formula & symmetry & theory & result \\
\hline
K2Sn2Se5 & C2/c & DFT-PBEsol & volume of the conventional unit cell 1072 Å³; number of formula units Z 4 \\
barium tungsten oxide (BaWO$_4$) & I4$_1$/amd & DFT-r2SCAN & volume of the unit cell 463.0 Å³; number of formula units Z 4 \\
Mg$_4$PtPdGe$_2$ & P$\bar{6}$m2 & BEEF-vdW & volume of the unit cell (Z = 1) 147.5 Å³ \\
W$_2$MoO$_7$ & P1 & r²SCAN+U+rVV10 & unit cell volume 710.4 Å³; number of formula units Z 6 \\
CuAuAg$_6$In$_4$ & Cm & PET-OMat-S (machine-learned potential) & unit-cell volume 456.8 Å³; number of atoms in the cell 24; volume per atom 19.03 Å³ \\
InAuNiSn & P3m1 & optB88-vdW & unit cell volume (4 atoms) 80.80 Å³; volume per atom 20.20 Å³ \\
orthorhombic tridymite (silicon(IV) oxide) & C222$_1$ & non-SCC DFTB (tight binding) & unit cell volume 333.7 Å³; number of atoms in the cell 24 \\
CaAuF$_7$ & P$\bar{1}$ & DFT-PBE & unit cell volume 259.4 Å³; number of atoms in the cell 18; volume per atom 14.41 Å³ \\
ordered LiBr$_{0.5}$Cl$_{0.5}$ & Imma & PET-MAD-S 1.6+D3(BJ) (machine-learned potential) & cell volume V 578.0 Å³; number of atoms in the cell 32 \\
GaAl$_3$P$_3$Sb & Amm2 & GFN1-xTB (tight binding) & cell volume V 359.0 Å³; number of formula units Z 2 \\
Mg$_{14}$ZrGa & Amm2 & DFT-r2SCAN & volume of the conventional unit cell (32 atoms) 698.2 Å³ \\
SrHg & Pm-3m & DFT-PBE & cell volume V (Z = 1) 64.23 Å³ \\